Simulation summary

compound & symmetry & experimental value & theory & vibrational entropy S$_{vib}$ at T = 50 K [J/(mol K)] & vibrational entropy S$_{vib}$ at T = 100 K [J/(mol K)] & vibrational entropy S$_{vib}$ at T = 200 K [J/(mol K)] & vibrational entropy S$_{vib}$ at T = 298 K [J/(mol K)] & vibrational entropy S$_{vib}$ at T = 600 K [J/(mol K)] & vibrational entropy S$_{vib}$ at T = 1000 K [J/(mol K)] \\
\hline
MAB phase manganese aluminium boride (Mn2AlB2) & Cmmm, orthorhombic & - & DFT-r2SCAN & 1.5 & 12.5 & 47.0 & 79.5 & 152.5 & 213.0 \\
HfNi$_{2}$Si$_{2}$ (hafnium nickel silicide) & I4/mmm, tetragonal & - & DFT-r2SCAN & 10.0 & 37.5 & 90.0 & 130.5 & 211.0 & 273.5 \\
Cl3 Ir1 Te6 & R-3c, rhombohedral & - & r2SCAN+rVV10 & 69 & 173 & 321 & 416 & 587 & 714 \\
monoclinic chromic iodide (CrI3) & - & CrI3 (phase not stated): standard entropy = 199.6 J/(mol K) (298 K) & r2SCAN+U+rVV10 & 34.0 & 78.0 & 137.6 & 175.2 & 243.6 & 294.4 \\
MgV$_{5}$O$_{12}$ (magnesium vanadium oxide) & P1, triclinic & - & r2SCAN+U & 25 & 86 & 223 & 340 & 599 & 815 \\
YCuZrS$_{4}$ (yttrium copper zirconium sulfide) & Imma, orthorhombic & - & DFT-r2SCAN & 20.3 & 65.8 & 150.5 & 211.4 & 328.3 & 415.8 \\
orthorhombic AlScBa2S5 & Cmc2_1 & - & r2SCAN+rVV10 & 28.8 & 88.2 & 196.2 & 273.6 & 423.0 & 535.5 \\
A15 Mo3Ga & Pm-3n & - & DFT-r2SCAN & 5.2 & 28.4 & 77.2 & 112.4 & 179.2 & 229.6 \\
CsAc3F10 & Fm-3m & - & DFT-r2SCAN & 67 & 175 & 350 & 473 & 706 & 882 \\
olivine-type sodium tetrachlorozincate (Na2ZnCl4) & - & - & DFT-r2SCAN & 36.4 & 98.7 & 194.6 & 259.0 & 377.3 & 466.2 \\
CsCl-type MgPd & Pm-3m, cubic & - & DFT-r2SCAN & 6.8 & 21.6 & 47.2 & 65.0 & 98.4 & 123.6 \\
ZnNiTiO$_{4}$ (zinc nickel titanium oxide) & Imma, orthorhombic & - & r2SCAN+U & 5.6 & 27.3 & 79.8 & 127.4 & 232.4 & 317.8 \\
Al1 Ga1 Se3 Te1 Zn1 & P1, triclinic & - & r2SCAN+rVV10 & 33.6 & 91.7 & 184.1 & 246.4 & 364.0 & 452.2 \\
cobalt(II) chromite spinel (CoCr2O4) & - & standard entropy = 30.3 cal/(mol K) (298 K) & r2SCAN+U & 2.8 & 16.8 & 59.5 & 103.6 & 205.1 & 289.1 \\
molybdenum(III) bromide (MoBr3) & P6$_{3}$/mcm, hexagonal & MoBr3 (phase not stated): standard entropy = 175 J/(mol K) (298 K) & r2SCAN+U+rVV10 & 29.6 & 69.2 & 126.4 & 163.6 & 232.0 & 282.4 \\
SrAgP (strontium silver phosphide) & P6$_{3}$/mmc, hexagonal & - & DFT-r2SCAN & 15.3 & 44.4 & 86.7 & 114.6 & 165.6 & 203.4 \\
As2 Cl9 Cs2 Rb1 & P-3m1, trigonal & - & r2SCAN+rVV10 & 115 & 265 & 470 & 602 & 840 & 1018 \\
O6 Pt1 Te1 Zn1 & P-31c, trigonal & - & DFT-r2SCAN & 9.9 & 38.7 & 102.6 & 160.2 & 290.7 & 398.7 \\
Gd$_{7}$O$_{12}$ (gadolinium oxide) & R-3, rhombohedral & - & DFT-r2SCAN & 44 & 141 & 331 & 483 & 787 & 1022 \\
La3Sc5O12 & Ia-3d & - & DFT-r2SCAN & 24 & 96 & 266 & 410 & 716 & 962 \\
ZnMnGa$_{4}$Se$_{8}$ (zinc manganese gallium selenide) & C2, monoclinic & - & r2SCAN+rVV10 & 67 & 183 & 372 & 500 & 736 & 913 \\
calcium thioaluminate (CaAl2S4) & Cccm, orthorhombic & - & DFT-r2SCAN & 13.3 & 50.4 & 123.2 & 179.2 & 291.2 & 378.7 \\
ThPd$_{2}$Si$_{2}$ (thorium palladium silicide) & I4/mmm, tetragonal & - & DFT-r2SCAN & 20.5 & 61.0 & 125.0 & 169.5 & 253.0 & 316.0 \\
TiTa$_{2}$C$_{3}$ (titanium tantalum carbide) & Immm, orthorhombic & - & DFT-r2SCAN & 6.0 & 27.0 & 70.2 & 108.6 & 195.0 & 267.6 \\